DFT results

With PET-MAD-S 1.6 (machine-learned potential), we obtain for CdSiPAs in I212121 a unit cell volume of 360.9 Å³, a number of formula units Z of 4 and a volume per atom of 22.55 Å³.
Calculations on tetragonal CsPb₂Br₅ with r2SCAN+rVV10 yield a unit-cell volume (Z = 4) of 1071 Å³ and a volume per atom of 33.46 Å³.
With DFT (LDA), we obtain for KLuW2O8 in C2/c a volume of the conventional unit cell (48 atoms) of 589.4 Å³ and a volume per atom of 12.28 Å³.
Calculations on orthorhombic HgSO₄ in #31 with BEEF-vdW yield a unit-cell volume of 167.4 Å³ and a number of atoms in the cell of 12.
Calculations on tetragonal Fe₈Si in #139 with DFT-r2SCAN (remark: doubtful: it relaxed to a cell whose proportions differ from the given one's by over 8%) yield a volume of the unit cell of 211.8 Å³ and a number of atoms in the cell of 18.
Calculations on LiTlBi2 in P4/mmm with r2SCAN+rVV10 yield a unit cell volume (4 atoms) of 111.8 Å³ and a volume per atom of 27.96 Å³.
Calculations on orthorhombic La₇Te in #63 with DFT-r2SCAN yield a volume of the conventional unit cell of 1182 Å³, a number of formula units Z of 4 and a volume per atom of 36.95 Å³.
With MACE-MPA-0 (machine-learned potential), we obtain for tetragonal YNiZnSi₂ in #119 a volume of the unit cell of 160.5 Å³ and a number of formula units Z of 2.